First-principles data

Task: estimate the PET-MAD-S 1.6 (machine-learned potential) result for MgSn2ZnTe4 (C2/m).
Answer: unit cell volume 455.8 Å³, number of formula units Z 2 and volume per atom 28.49 Å³

Q: What does r²SCAN+D4 give for HfMo2O8 (P-31c, No. 163)?
A: The unit cell volume (66 atoms) is 1029 Å³ and the volume per atom is 15.59 Å³.

Q: What does r²SCAN+rVV10 give for Cu6Zn9Te2 (P-4m2)?
A: The unit cell volume is 268.8 Å³, the number of formula units Z is 1 and the volume per atom is 15.81 Å³.

Q: What does r2SCAN meta-GGA give for AgCuSn (P-6m2, No. 187)?
A: The unit cell volume is 55.00 Å³ and the number of formula units Z is 1.

Q: What does PET-OMAD-S (machine-learned potential) give for WAl3 (Fmmm, No. 69)?
A: The unit cell volume is 238.2 Å³ and the number of formula units Z is 4.

Task: estimate the r²SCAN+rVV10 result for zinc-blende SnSi.
Answer: unit cell volume 215.7 Å³, number of formula units Z 4 and volume per atom 26.96 Å³

Task: estimate the GGA-PBEsol result for Zr2AgGa (P4/mmm, No. 123).
Answer: unit cell volume (Z = 1) 74.09 Å³

Task: estimate the r²SCAN+U result for Co2Ti3V(PO4)6 (P1, No. 1).
Answer: unit cell volume (Z = 1) 437.4 Å³

Q: What does rSCAN give for AgCuAl2 (P-6m2, No. 187)?
A: The unit cell volume is 59.45 Å³ and the number of atoms in the cell is 4.

Q: What does r²SCAN+rVV10 give for La2HfTe4Se (Pnma, No. 62)?
A: The unit cell volume is 932.2 Å³, the number of atoms in the cell is 32 and the volume per atom is 29.13 Å³.

Q: What does PBE+D4 give for InBSb2 (P-4m2, No. 115)?
A: The unit cell volume is 103.6 Å³ and the number of formula units Z is 1.

Task: estimate the r2SCAN meta-GGA result for NbBe3 (R-3m, No. 166).
Answer: unit cell volume (hexagonal axes, Z = 9) 378.4 Å³

Q: What does r²SCAN+SOC give for Sc6Bi2PS3 (C2/m, No. 12)?
A: The unit cell volume (Z = 2) is 500.6 Å³ and the volume per atom is 20.86 Å³.

Task: estimate the DFT-LDA result for SiGe (P-3m1, No. 164).
Answer: unit cell volume 84.80 Å³ and number of formula units Z 2

Q: What does r2SCAN meta-GGA give for Ti10O13N3 (Cm)?
A: The unit cell volume (52 atoms) is 555.4 Å³.

Q: What does MACE-MPA-0 (machine-learned potential) give for YSc2N3 (P-3m1, No. 164)?
A: The unit cell volume is 75.75 Å³, the number of formula units Z is 1 and the volume per atom is 12.63 Å³.

Task: estimate the SevenNet-l3i5 (machine-learned potential) result for HfZr2TiS8 (Amm2).
Answer: unit cell volume 572.4 Å³, number of formula units Z 2 and volume per atom 23.85 Å³

Task: estimate the Stillinger-Weber (force field) result for Zn4TeSe3 (P-43m, No. 215).
Answer: unit cell volume 194.5 Å³, number of atoms in the cell 8 and volume per atom 24.31 Å³

Task: estimate the PBE+U result for HfSnO4 (P-42_1m, No. 113).
Answer: unit cell volume 153.0 Å³ and number of atoms in the cell 12

Q: What does r2SCAN meta-GGA give for SrPtAuGa2 (P4/nmm, No. 129)?
A: The unit cell volume is 206.0 Å³ and the number of formula units Z is 2.

Q: What does GGA-PBEsol give for Zr5Ru3 (P4/mmm, No. 123)?
A: The unit cell volume is 144.4 Å³ and the number of atoms in the cell is 8.

Task: estimate the DFT-LDA result for bismuthinite (Bi2S3).
Answer: unit cell volume (20 atoms) 479.2 Å³

Task: estimate the PBE+D3(BJ) result for 1T-HfSe2 (remark: doubtful).
Answer: unit cell volume (3 atoms) 72.86 Å³

Q: What does r2SCAN meta-GGA give for Cs2WO4 (Pnma, No. 62)?
A: The unit cell volume is 657.4 Å³ and the number of formula units Z is 4.